hexagonal antiperovskite Ba3BiN by r2SCAN => conventional cell volume 343.9 Å³, number of formula units Z 2
Nb2MoAl12 (Cm) by SevenNet-l3i5 (machine-learned potential) => unit cell volume 499.5 Å³, number of formula units Z 2
RaCu2Cl6 (Immm) by HSEsol (remark: doubtful: it relaxed to a cell whose proportions differ from the given one's by over 8%) => unit cell volume (Z = 2) 439.8 Å³, volume per atom 24.43 Å³
Ni3Au (R-3m, no. 166) by SevenNet-l3i5 (machine-learned potential) => cell volume (hexagonal axes, 12 atoms) 157.9 Å³, volume per atom 13.16 Å³
CaLa2SbN (P4/mmm, no. 123) by r2SCAN+SOC => cell volume (Z = 1) 126.0 Å³
Bi15Mg32PO72 (P3, no. 143) by r2SCAN => volume of the conventional unit cell (Z = 1) 1361 Å³
CrHfTiO7 (P-3) by r2SCAN+rVV10 => volume of the conventional unit cell (20 atoms) 254.4 Å³
NaHfZrN3 (C2/m, no. 12) by r2SCAN => unit cell volume (24 atoms) 292.8 Å³
barite (barium sulfate) by HSE06 => cell volume 353.0 Å³, number of formula units Z 4, volume per atom 14.71 Å³
Al2Si2O7 (C2/c, no. 15) by r2SCAN => volume of the unit cell 462.5 Å³, number of atoms in the cell 44
ZrPtRuZn (F-43m, no. 216) by PET-OMat-S (machine-learned potential) => volume of the conventional unit cell 257.0 Å³, number of formula units Z 4
AgZnGaSe3 (C2221, no. 20) by r2SCAN => unit cell volume 578.9 Å³, number of atoms in the cell 24
trigonal tellurium by PBEsol => unit cell volume 95.12 Å³, number of atoms in the cell 3
SrPd2AuGa2 (Cmmm, no. 65) by r2SCAN => unit cell volume 230.3 Å³, number of atoms in the cell 12
SrSm2Se4 (I-42d, no. 122) by HSEsol => conventional cell volume 692.4 Å³, number of atoms in the cell 28, volume per atom 24.73 Å³
α-magnesium orthogermanate by r2SCAN => conventional cell volume 304.6 Å³, number of formula units Z 4